## Ni6FeMn [P4/mmm, tetragonal]
GGA-PBEsol results
unit cell volume: 86.21 Å³
number of atoms in the cell: 8

## cubic perovskite lead titanate
GGA-PBE results
unit cell volume (Z = 1): 62.14 Å³
volume per atom: 12.43 Å³